First-principles data

Formula & Space group & System & expt. & Functional & Remark & Result \\
\hline
TaLaBa2O6 & C2/m & Mg on the La site, at the allowed chemical potentials that minimize its formation energy & - & r²SCAN with HSE06 band edges & - & charge-state +1 formation energy (EF at the VB maximum) 1.08 eV; charge-state 0 formation energy (EF at the VB maximum) 1.77 eV; charge-state -1 formation energy (EF at the VB maximum) 2.92 eV \\
Os2RbO6 beta-pyrochlore & - & - & a = 10.114 Å (β-pyrochlore) & r²SCAN+D3 & - & cell parameter a 10.091 angstrom \\
Bi2BaF8(001) surface & C2/m & half a plane of BaF2 termination above F & - & DFT (r2SCAN) & - & F surface-atom displacement along the outward normal, referenced to the slab center -0.11 angstrom; Ba surface-atom displacement along the outward normal, referenced to the slab center -0.42 angstrom \\
C4H2Cl2N4O2 & C2/c & F on the O site, at (0.02, 0.16, 0.08), Wyckoff 8f, μi from equilibrium with the crystal's decomposition phases & - & r²SCAN+rVV10 with HSE06 band edges & - & formation energy (EF = Eg/2) 0.61 eV \\
Sc8GeAs3Te4 & R-3m & - & - & DFT (r2SCAN) & - & Te 5p electron count per atom (filled states) 4.7; occupied Te 5p band centre relative to EF -3.99 eV \\
BaSi2 & P4332 & valence-band holes & - & r²SCAN with spin–orbit coupling & The undoped crystal's own electrons and holes change the coefficient by 10 μV/K or more up to 10¹⁸ per cm³ at 300 K, up to 10²⁰ at 600 K and up to 10²⁰ at 900 K, and the second set's often at heavier doping and lower temperature too. Those values hang on the gap, and on giving electrons and holes the same relaxation time. r2SCAN usually makes a gap too narrow. HSE06 gives these bands a gap of 0.36 eV & maximum power factor divided by relaxation time at 300 K 12 ×10¹⁰ W/(m K² s); maximum power factor divided by relaxation time at 600 K 27 ×10¹⁰ W/(m K² s); maximum power factor divided by relaxation time at 900 K 34 ×10¹⁰ W/(m K² s) \\
Cu4SrSbP2(100) surface & P4/mmm & Cu2P2 termination above SrCu2Sb & - & DFT (r2SCAN) & - & E_vac − EF 4.87 eV \\
CrVHf & Imma & - & - & DFT (r2SCAN) & - & shortest Cr–Cr distance 2.53 angstrom; shortest V–V distance 2.57 angstrom; nearest-neighbour Hf–V distance 2.99 angstrom \\
hafnon (HfSiO4) & - & N on the O site adjacent to P on the Si site & - & hybrid DFT (HSE06) & N_O–P_Si(-4) has rearranged away from the named sites; some electrons of N_O–P_Si(-4) may be the host's own; some electrons of P_Si(-3) may be the host's own & Eb (isolated defects minus complex) for (N_O-P_Si)^{-4} formed from N_O^{-1} + P_Si^{-3} -0.55 eV \\
SrEuZrTiO6 & F-43m & - & - & DFT (r2SCAN) & - & magnetic moment 0.70 μ_B/atom \\
GaInZn & F-43m & - & - & DFT (r2SCAN) & - & Zn 3d contribution to N(EF) in states per eV per Zn atom 0.013; In 5s contribution to N(EF) in states per eV per In atom 0.10; In 5p contribution to N(EF) in states per eV per In atom 0.32; Ga 4s contribution to N(EF) in states per eV per Ga atom 0.093; Ga 4p contribution to N(EF) in states per eV per Ga atom 0.36 \\
Cs3KAg2Sb2 & Pm & - & - & DFT (PBEsol) & doubtful & ⟨ε∞⟩ 7.276; static refractive index n(0) averaged over directions 2.697 \\
Al5ZrSc2 & I4/mmm & - & - & DFT (r2SCAN) & - & volume per atom 18.1 Å³/atom \\
hexagonal SrNiO3 & P63/mmc & - & - & r²SCAN+U with spin–orbit coupling & - & intrinsic a-axis conductivity per unit relaxation time (σa/τ) at T = 900 K 0.00022 ×10¹⁸ per Ω m s; undoped electrical conductivity over relaxation time along the c axis at 900 K 0.00026 ×10¹⁸ per Ω m s \\
AlFe5 & C2/m & - & - & DFT (r2SCAN) & - & heat of formation -0.10 eV/atom \\
TiMg2Sc2 & I4/mmm & - & - & DFT (r2SCAN) & - & spectral position of the reflectivity minimum 440 nm; reflectance at the dip 53 % \\
FeNi5 & C2/m & - & - & MACE-MPA-0 (machine-learned potential) & - & volume per atom 11.1 Å³/atom \\
SnHgAg2TeS3 & Cm & - & - & r²SCAN+rVV10 & - & electron density-of-states effective mass 0.068 m_0; NC (300 K) 4.4e+17 cm⁻³; ΔE to next CB 2.08 eV; hole effective mass 0.68 m_0; effective hole mass for density of states calculations 2.7 m_0; VB effective density of states at 300 K 1.1e+20 cm⁻³ \\
Sc6P5S & C2/m & - & - & DFT (r2SCAN) & - & reflectance at 450 nm 38 %; reflectance at 550 nm 40 %; reflectance at 633 nm 38 %; reflectance at 650 nm 37 % \\
Zn4S3Te & R3m & -3% uniaxial strain along [0001] & - & DFT (r2SCAN) & without LO-TO splitting & highest optical phonon frequency at Γ 347 cm-1 \\
PbSrAg4O4 & C2 & - & - & MACE-MPA-0 (machine-learned potential) & - & Debye temperature from elastic constants 159.4 K \\
NaCrPo2 & P-3m1 & - & - & r²SCAN+rVV10 & - & N(EF) including spin-orbit coupling 0.35 per eV per atom \\
CrRh2 & P63/mmc & - & - & SCAN+rVV10 & - & DOS within ~0.2 eV of EF 0.718 states/eV per atom \\
TiTaCoAl5 & P4/mmm & - & - & DFT (PBEsol) & not the ground state & bulk modulus B 125 GPa \\